First-principles data

## Co4Pt3 (I4/mmm)
r2SCAN meta-GGA results
colour CIELAB (L*): 87
colour CIELAB (a*): -1
colour CIELAB (b*): 5
colour CIELAB (C*): 5